Simulation summary

formula & functional & remark & result \\
\hline
cubic Pt(100)/cubic TiTc(100) & r²SCAN+rVV10 & - & work of separation 5.91 J/m²; shortest distance across 2.51 Å; contact potential 2.48 eV \\
cubic Ca₂Ta₂O₇(110)/orthorhombic GeS(001) & r²SCAN+rVV10 & - & work of separation 0.78 J/m²; shortest distance across 1.83 Å; interface dipole -0.82 eV \\
cubic TiN(100)/hexagonal VB₂(101̄2) & r²SCAN+rVV10 & - & work of separation 3.50 J/m²; shortest distance across 1.97 Å; contact potential -1.05 eV \\
hexagonal WSe₂(0001)/tetragonal BaWO₄(001) & r²SCAN+rVV10 & - & work of separation 0.301 J/m²; shortest distance across 3.10 Å; interface dipole 0.0163 eV \\
tetragonal In(110)/orthorhombic ZrSi₂(001), lattice match 4 & r²SCAN+rVV10 & - & work of separation 1.46 J/m²; shortest distance across 2.68 Å; contact potential -0.316 eV \\
I-42d CuAlS2(110) on P-3m1 Mg3Nb6O11(11-20) & r²SCAN+rVV10 & - & work of separation 1.41 J/m²; shortest distance across 1.76 Å; interface dipole 1.29 eV \\
cubic Ta₃Al₂C(100)/cubic LaSb(100) & r²SCAN+rVV10 & - & work of separation 1.91 J/m²; shortest distance across 2.42 Å; contact potential 0.170 eV \\
Cmcm BaCu4S3(010) on R3m InSe(0001) & r²SCAN+rVV10 & - & work of separation 0.353 J/m²; shortest distance across 3.44 Å; interface dipole -1.17 eV \\
P63/mcm Nb5N6(0001) on Pm-3m AuZn(111) & r²SCAN+rVV10 & - & work of separation 2.16 J/m²; shortest distance across 2.54 Å; contact potential -1.08 eV \\
P63/m Nb3S4(11-20) on P63/mmc Lu(10-10) & r²SCAN+rVV10 & - & work of separation 2.60 J/m²; shortest distance across 2.62 Å; contact potential 1.03 eV \\
tetragonal Mo₂N(101)/cubic BP(110) & r²SCAN+rVV10 & this method failed a lab check: work of separation & work of separation 3.71 J/m² \\
Immm Nb3B4(101) on P-3m1 La2O2Se(0001) & r²SCAN+rVV10 & this method failed a lab check: work of separation & work of separation 1.72 J/m² \\